formula	space group	theory	phonon mean free path at 50% cumulative lattice thermal conductivity at 300 K (BTE, r2SCAN+U) [nm]	four-phonon contribution to the total scattering rate of heat-carrying phonons at 300 K (BTE, r2SCAN+U) [%]	normalised phonon thermal conductivity κph/κph,bulk at grain size d = 50 nm and T = 300 K (r2SCAN+U) [%]
Cr6O11	P-1	r²SCAN+U	83.9	2.0	42.1